{"formula": "A15 V3Pd", "sg": "Pm-3n, cubic", "case": "Hf(Pd) defect, 1 out of 8", "xc": "r2SCAN", "density of states within about 0.4 eV of the Fermi level [states/eV per atom]": 1.173}
{"formula": "2H-TaSe2", "sg": "P6_3/mmc, hexagonal", "case": "C(Se) defect, 1 out of 16", "xc": "HSE03", "remark": "doubtful: the cells may differ in a second way, such as a distortion that only some of them made, so their differences needn't come from the stated change", "density of states within about 0.4 eV of the Fermi level [states/eV per atom]": 0.403}
{"formula": "La3SbBiAs", "sg": "C2/c", "case": "at 0.5 GPa", "xc": "r2SCAN", "density of states within about 0.4 eV of the Fermi level [states/eV per atom]": 0.124}
{"formula": "Y2Ni4Ga3Si", "sg": "P-4m2, tetragonal", "case": "neutral Ga(Ni) defect (site 1 of 3), supercell of 30 atoms", "xc": "PBEsol", "density of states within about 0.4 eV of the Fermi level [states/eV per atom]": 0.577}
{"formula": "La6In2CO", "sg": "Fm-3m, cubic", "xc": "HSE06", "density of states within about 0.4 eV of the Fermi level [states/eV per atom]": 0.401}
{"formula": "TiNbCAs", "sg": "P-6m2, hexagonal", "xc": "HSE06", "density of states within about 0.4 eV of the Fermi level [states/eV per atom]": 0.237}
{"formula": "NaLiBa2Nb4O12", "sg": "I4/mmm", "xc": "TASK", "density of states within about 0.4 eV of the Fermi level [states/eV per atom]": 0.177}
{"formula": "Ru3Pd3Al5Ga", "sg": "Cmm2, orthorhombic", "xc": "AM05", "density of states within about 0.4 eV of the Fermi level [states/eV per atom]": 0.242}
{"formula": "V2TiMoS8", "sg": "Pmm2", "xc": "r2SCAN+D3(BJ)", "density of states within about 0.4 eV of the Fermi level [states/eV per atom]": 0.372, "spin polarisation near the Fermi level [%]": 21.08, "largest spin moment on one atom [μB]": 0.883}
{"formula": "Ti3WAl2", "sg": "P4/mmm", "case": "Mo substituting for W, 1 in 4", "xc": "optB88-vdW", "density of states within about 0.4 eV of the Fermi level [states/eV per atom]": 0.758}
{"formula": "A15 Cr3Ge", "xc": "N12", "density of states within about 0.4 eV of the Fermi level [states/eV per atom]": 0.790}
{"formula": "Ta5V", "sg": "P2/m", "xc": "mBEEF", "density of states within about 0.4 eV of the Fermi level [states/eV per atom]": 1.382}
{"formula": "FePb2", "sg": "Fmmm", "xc": "HSE06", "density of states within about 0.4 eV of the Fermi level [states/eV per atom]": 0.487, "largest spin moment on one atom [μB]": 3.170}
{"formula": "TaMoSi", "sg": "Pnma, orthorhombic", "xc": "WC", "density of states within about 0.4 eV of the Fermi level [states/eV per atom]": 0.670}
{"formula": "Cu3SbS4", "sg": "Pmn21", "case": "Si substituting for S (site 3 of 3), 1 in 16", "xc": "PBEsol", "density of states within about 0.4 eV of the Fermi level [states/eV per atom]": 0.395}
{"formula": "Hf3Ge2", "sg": "P4/mbm, tetragonal", "case": "Cd(Hf) defect (4-fold site), 1 out of 18", "xc": "r2SCAN", "density of states within about 0.4 eV of the Fermi level [states/eV per atom]": 0.482}
{"formula": "NbSe2", "sg": "P63mc", "case": "-1% uniaxial strain along [11-20]", "xc": "BEEF-vdW", "density of states within about 0.4 eV of the Fermi level [states/eV per atom]": 0.743}
{"formula": "ScFeCo2C", "sg": "P4/mmm", "xc": "r2SCAN", "density of states within about 0.4 eV of the Fermi level [states/eV per atom]": 0.539, "spin polarisation near the Fermi level [%]": 10.24, "elastic constant C11 [GPa]": 188.5, "elastic constant C12 [GPa]": 218.5, "elastic constant C13 [GPa]": 95.12, "elastic constant C33 [GPa]": 296.3}
{"formula": "PtAl5", "sg": "I4/mcm", "case": "Ir substituting for Pt, 1 in 4", "xc": "HSE06", "remark": "doubtful", "density of states within about 0.4 eV of the Fermi level [states/eV per atom]": 0.193}
{"formula": "Ca2PtGe3", "sg": "P6/mmm", "case": "La substituting for Ca (next to 8 Ge and 4 Pt), 1 in 8", "xc": "r2SCAN+SOC", "density of states within about 0.4 eV of the Fermi level [states/eV per atom]": 0.271}
{"formula": "SnSi3", "sg": "Pm", "case": "neutral Si vacancy (site 9 of 9), 24-atom cell", "xc": "r2SCAN", "density of states within about 0.4 eV of the Fermi level [states/eV per atom]": 0.158}
{"formula": "CaRuPb2O6", "sg": "R3, rhombohedral", "case": "R3 configuration, 43% heteroatomic pairs", "xc": "r2SCAN", "density of states within about 0.4 eV of the Fermi level [states/eV per atom]": 0.174, "spin polarisation near the Fermi level [%]": 57.45, "largest spin moment on one atom [μB]": 1.459, "energy relative to the R-3 order with 57% unlike pairs [meV/atom]": 32.93}
{"formula": "W3VS8", "sg": "P-6m2, hexagonal", "xc": "rSCAN", "density of states within about 0.4 eV of the Fermi level [states/eV per atom]": 0.100, "spin polarisation near the Fermi level [%]": -51.55, "largest spin moment on one atom [μB]": 0.926}
{"formula": "ZrTiTe4", "sg": "P2/m, monoclinic", "case": "Y(Zr) defect, 1 out of 4", "xc": "HSE06", "density of states within about 0.4 eV of the Fermi level [states/eV per atom]": 0.172}
{"formula": "CaMo2O5", "sg": "P2_1/m, monoclinic", "xc": "SOGGA", "density of states within about 0.4 eV of the Fermi level [states/eV per atom]": 0.440}
{"formula": "Zr3W3C5", "sg": "Cm", "xc": "r2SCAN", "density of states within about 0.4 eV of the Fermi level [states/eV per atom]": 0.360}
{"formula": "HfZrPd3Ag", "sg": "Imm2, orthorhombic", "xc": "r2SCAN+SOC", "density of states within about 0.4 eV of the Fermi level [states/eV per atom]": 0.391, "energy of mixing from Hf2Pd3Ag and Zr2Pd3Ag in the P4mm structure [meV/atom]": 0.623}
{"formula": "C20H20F6O4PS12", "sg": "P-1", "case": "-1.5% uniaxial strain along [010]", "xc": "HSE06+D3(BJ)", "density of states within about 0.4 eV of the Fermi level [states/eV per atom]": 0.059}
{"formula": "TiRh4Cd2Al", "sg": "P4/mmm", "xc": "r2SCAN", "density of states within about 0.4 eV of the Fermi level [states/eV per atom]": 0.276}
{"formula": "Pt10GaSn", "sg": "P-1", "xc": "HSE06", "density of states within about 0.4 eV of the Fermi level [states/eV per atom]": 0.557, "energy of mixing from Pt5Sn and Pt5Ga in the C2/m structure [meV/atom]": 2.803}
{"formula": "Co4Pt2Cu3Ni3", "sg": "Pmc2_1, orthorhombic", "case": "2:2 superlattice", "xc": "r2SCAN", "density of states within about 0.4 eV of the Fermi level [states/eV per atom]": 0.877, "spin polarisation near the Fermi level [%]": -64.94, "largest spin moment on one atom [μB]": 2.005}
{"formula": "Y4PdAg2Ga", "sg": "R-3m", "case": "Cd substituting for Ga, 1 in 4", "xc": "r2SCAN+rVV10", "density of states within about 0.4 eV of the Fermi level [states/eV per atom]": 0.611}